DFT results

HSE06 hybrid DFT predicts that Li2MgPaTe4 (P2/m) has a computed min. direct gap of 1.58 eV.
HSE06 hybrid DFT gives interstitial H in GaO (P41212) a trap level Et − Ev (−/+) of 2.91 eV and a trap depth Ec − Et (−/+) of 1.96 eV.
r2SCAN meta-GGA gives the (211) surface of BaSrScTaO6 (I-4) a surface energy γ of 1.4 J/m².
r²SCAN+U predicts that AgCoMnCl6 (P-31c) has a manganese electric field gradient (Vzz) of 0.32 ×10²¹ V/m², an electric field gradient asymmetry η at the manganese nucleus of 0.00, an absolute value of the nuclear quadrupole coupling constant of manganese of 2.58 MHz, a position of the highest-frequency peak in the manganese NQR spectrum of 0.774 MHz, a chlorine electric field gradient (Vzz) of -12.8 ×10²¹ V/m² and an electric field gradient asymmetry η at the chlorine nucleus of 0.66.
r2SCAN meta-GGA predicts that the (101) surface of PrZn2Ga2 (I4/mmm) has a surface energy γ of 1.3 J/m².
r²SCAN+rVV10 gives Ba2Pd4InBi3 (P-4m2) an imaginary part of the interband dielectric function at 3 eV of 8.1 and an imaginary part of the interband dielectric function at 5 eV of 6.5.
DFT (PBEsol) predicts that MgZn2O3 (I-4m2) (-1% biaxial strain in the (110) plane) has a cell volume per atom of 12 Å³ per atom.
r2SCAN meta-GGA gives CaCoBN (P4/nmm) a ρλ figure of merit along the worst transport axis of 924 ×10⁻¹⁶ Ω m².